First-principles data

DyNd$_{6}$Se$_{8}$(100) surface (Fm$\bar{3}$m, #225) was studied in r²SCAN (remark: on the NdSe side of (100), next to Nd), where its kinetic barrier to dissociation of surface-bound H$_{2}$ with the r2SCAN meta-GGA equals 0.93 eV, its E$_{a}$(H$_{2}$(g) dissociative adsorption, r2SCAN) equals 0.803 eV, its energy of dissociatively adsorbed H$_{2}$ with adjacent fragments, using the r²SCAN functional equals -0.08 eV and its r²SCAN transition state energy for dissociative chemisorption of H$_{2}$ equals 0.80 eV.